indium digermanate (space group C2/m) (temperature: 300) was studied in PET-OMat, anharmonic (SCPH), static frequency at 300 K, on a structure that the potential relaxed and DFT didn't, where its static frequency of the lowest Γ-point optical phonon at 300 K from SCPH with a machine-learned potential equals 58 cm-1.